Calculated properties

orthorhombic dicobalt silicide / OFR2 / net magnetization: 0.32 μB/atom
triclinic Na4Al3CrP8O28 (space group P1, #1) / r²SCAN+U / net magnetization: 0.07 μB/atom